Simulation summary

- intermetallic MnIr$_3$Al$_2$ (space group #164): r²SCAN volumetric mass density 13.93 g/cc, energy above the convex hull of competing phases -2 meV atom⁻¹, cohesive energy of the solid 6.16 eV atom⁻¹, N(E$_F$) 0.23 per eV per atom
- Ir$_2$La$_6$AsSe$_3$ (space group #12): r2SCAN+rVV10 average QTAIM atomic volume of La 22.5 Å³, average QTAIM atomic volume of Ir 33.0 Å³, average QTAIM atomic volume of As 33.7 Å³, average QTAIM atomic volume of Se 34.2 Å³
- B2 CoTi, temperature: 300 K: r²SCAN third-order force as a percentage of the second-order force for classical thermal displacements 11, percentage of the inverse lifetime of heat-carrying phonons due to four-phonon collisions 17, percentage of lattice thermal conductivity from wave-like tunnelling 0.00
- intermetallic ZrNiAl$_3$ (space group #11): r²SCAN V$_{zz}$ at the Zr nucleus 5.77 ×10²¹ V/m², η$_Q$(Zr) 0.06, Zr quadrupolar coupling constant C$_Q$ (absolute value) 24.6 MHz, highest Zr NQR frequency 7.36 MHz, V$_{zz}$ at the Ni nucleus 2.91 ×10²¹ V/m², η$_Q$(Ni) 0.36